orthorhombic NiPtCu [Imm2, No. 44]
functional: r2SCAN
11 component of the elastic stiffness tensor in Voigt notation: 287 GPa
12 component of the elastic stiffness tensor in Voigt notation: 153 GPa
13 component of the elastic stiffness tensor in Voigt notation: 123 GPa
22 component of the elastic stiffness tensor in Voigt notation: 240 GPa
23 component of the elastic stiffness tensor in Voigt notation: 178 GPa
33 component of the elastic stiffness tensor in Voigt notation: 333 GPa